First-principles data

WPd3Cu2 (P4/mmm); GGA-PBEsol; conventional cell volume 81.74 Å³; number of formula units Z 1
Au1 Cu1 Ga2 Te4 (I-42m); r2SCAN+rVV10; conventional cell volume (Z = 2) 451.5 Å³; volume per atom 28.22 Å³
As2 Fe1 Rb1 Rh1 (I-4m2); r²SCAN; conventional cell volume 226.5 Å³; number of atoms in the cell 10
Ru1 Tc4 (P-3m1); r2SCAN+rVV10; conventional cell volume (Z = 1) 70.00 Å³
K2Ba2NpO6 (C2/m); r2SCAN+U; conventional cell volume (Z = 2) 466.8 Å³
CsCaBr3 (P63/mmc); GGA-PBEsol; conventional cell volume (Z = 2) 363.5 Å³
Ba1 Gd1 I5 (C2/c); r2SCAN+rVV10; conventional cell volume (Z = 4) 1275 Å³
Mn3Si4O12 (P-1); r2SCAN+U+rVV10; conventional cell volume 226.5 Å³; number of atoms in the cell 19; volume per atom 11.92 Å³
Mn1 N32 Nb31 (Pm-3m); r²SCAN; conventional cell volume 682.2 Å³; number of atoms in the cell 64
C1 Cd2 Sc2 (R-3m); GGA-PBEsol; conventional cell volume (hexagonal axes, Z = 3) 276.1 Å³
Pd5 Ru1 (P-62m); r2SCAN+rVV10; conventional cell volume 86.98 Å³; number of formula units Z 1
1T-tin diselenide (P-3m1); optPBE-vdW; conventional cell volume (3 atoms) 83.46 Å³
MgPd4Sb2 (P4/mmm); r²SCAN; conventional cell volume 127.3 Å³; number of atoms in the cell 7
C1 N1 Nb1 Ti1 (P-3m1); r2SCAN-L; conventional cell volume (8 atoms) 86.37 Å³
γ-Au5Zn8 (I-43m); r²SCAN; conventional cell volume 805.5 Å³; number of atoms in the cell 52
Fe1 Mg4 O5 (C2/m); r2SCAN+U; conventional cell volume (40 atoms) 380.0 Å³